tetragonal NbRu2Zn (P4/mmm)
functional: r2SCAN
nearest neighbours (Nb–Ru): 2.66 Å
nearest neighbours (Ru–Zn): 2.66 Å

C14H16N14Zn (C2/m)
functional: r2SCAN+rVV10
field gradient Vzz (Zn): 2.23 ×10²¹ V/m²
field gradient's asymmetry (Zn): 0.46
quadrupole coupling size (Zn): 6.57 MHz
highest NQR line (Zn): 1.90 MHz